According to r2SCAN, tetragonal Ga5AlSn (space group P4/mmm, #123) has an imaginary dielectric function ε_2 (interband only) at 0.5 eV of 202, an imaginary dielectric function ε_2 (interband only) at 0.75 eV of 157, an imaginary dielectric function ε_2 (interband only) at 1 eV of 93, an imaginary dielectric function ε_2 (interband only) at 1.25 eV of 79, an imaginary dielectric function ε_2 (interband only) at 1.5 eV of 57 and an imaginary dielectric function ε_2 (interband only) at 2 eV of 20.